| Formula | Symmetry | Functional | Result |
|---|---|---|---|
| HgSb2O6 | P-31m | the study of doping limits (r2SCAN, against HSE06's band edges) | E_CBM − E_pin for n-type doping -1.23 eV; p-type doping limit relative to the valence band maximum 2.00 eV |
| Cu2Ga2TeSe3 | C2 | the study of doping limits (r2SCAN, against HSE06's band edges) | E_CBM − E_pin for n-type doping 0.45 eV; p-type doping limit relative to the valence band maximum -0.19 eV; minimum of the electron and hole doping limits -0.19 eV |